Calculated properties

wurtsalt ZnZrN2 (space group P3m1); AFQMC on cohesion (against r2SCAN); auxiliary-field quantum Monte Carlo correction to the cohesive energy: 0.13 eV atom⁻¹
double perovskite Ca2FeMoO6; r2SCAN+U; mass density: 4.66 g/cm³; energy above the convex hull of competing phases: 15 meV per atom
Ba5Bi2O2 (space group P4/mmm), neutral Ba vacancy (13-fold site), 36-atom cell, from the pure elements; r2SCAN+rVV10 (remark: doubtful: it includes the strain energy of another functional's geometry); E_f: 3.77 eV
orthorhombic SrAg2In5 (space group Immm, orthorhombic); r²SCAN (remark: metallic, and in good metals electrons carry most of the heat); Pugh's ratio B/G: 2.32; longitudinal wave speed c_L: 3.36 km s⁻¹; v_t: 1.76 km s⁻¹; Debye velocity: 1.97 km s⁻¹; θ_D: 200 K; κ_ph,min: 0.45 W m⁻¹ K⁻¹